[r2SCAN] ScYAl2O6 in P-3m1: cell volume (10 atoms) = 110.5 Å³
[r2SCAN] monoclinic MgGe(PO₄)₂ in C2/m: conventional cell volume (24 atoms) = 251.0 Å³
[PBEsol] monoclinic Y₂CoIr₂Ni in C2/m: volume of the conventional unit cell = 192.0 Å³, number of formula units Z = 2
[optB88-vdW] tetragonal CdMg₂Cu₂ in I4/mmm: volume of the unit cell = 185.1 Å³, number of formula units Z = 2
[SevenNet-l3i5 (machine-learned potential)] Sr2ZrSnO6 in Amm2: cell volume V = 286.6 Å³, number of atoms in the cell = 20
[PBE] tetragonal TiTa₂Ir₅ in P4/mmm: unit cell volume = 122.9 Å³, number of atoms in the cell = 8
[PBEsol] cubic Ba₂Au in Fd3̄m: unit cell volume = 2273 Å³, number of atoms in the cell = 48, volume per atom = 47.35 Å³
[r2SCAN+D4] rhombohedral AlSiTe in R3̄m: unit cell volume (hexagonal axes) = 490.9 Å³, number of atoms in the cell = 18